Simulation summary

With DFT-PBEsol, we obtain for Re2LuBC [Cmcm, no. 63] (compare: mixture) an E_g (PBEsol) of 0.00 eV.